Simulation summary

Q: What does r2SCAN+rVV10 give for the tetragonal SrS2(001)/cubic Si(100) interface?
A: The work of separation is 2.42 J/m² and the shortest distance across is 2.13 Å.

Q: What does r2SCAN+rVV10 give for the orthorhombic BeSiN2(010)/trigonal CaIr2P2(10-10) interface?
A: The work of separation is 1.73 J/m², the shortest distance across is 2.09 Å and the interface dipole is 1.89 eV.

Task: estimate the r2SCAN+rVV10 result for the fcc Al(100)/orthorhombic SiSe2(010) interface (remark: this method failed a lab check: work of separation).
Answer: work of separation 0.251 J/m²

Task: estimate the r2SCAN+rVV10 result for P21/c La2SiO5(010) on R-3m Ca2AsI(10-14).
Answer: work of separation 0.765 J/m², shortest distance across 2.13 Å and interface dipole -0.500 eV

Q: What does r2SCAN+rVV10 give for the cubic NaCl(100)/cubic KZnF3(100) interface?
A: The work of separation is 0.918 J/m², the shortest distance across is 2.38 Å and the interface dipole is -0.276 eV.

Q: What does r2SCAN+rVV10 give for the monoclinic Ag2ZnSiO4(010)/tetragonal BaWO4(101) interface?
A: The work of separation is 0.79 J/m², the shortest distance across is 2.05 Å and the interface dipole is 2.01 eV.

Task: estimate the r2SCAN+rVV10 result for Pt(001)/Ca-terminated CaZrO3(010) (remark: this method failed a lab check: a work of adhesion's change between two substrates).
Answer: work of separation 1.66 J/m², work of adhesion (at most twice the metal's surface energy) 1.66 J/m² and contact angle 110 degrees

Q: What does r2SCAN+rVV10 give for the monoclinic ZnV2O6(10-1)/cubic Si(110) interface?
A: The work of separation is 1.79 J/m², the shortest distance across is 1.66 Å and the interface dipole is 0.490 eV.